First-principles data

[r2SCAN+rVV10] Fd-3m NdPt2(110) on Amm2 KNbO3(010): shortest distance across = 2.29 Å, interface dipole = -0.21 eV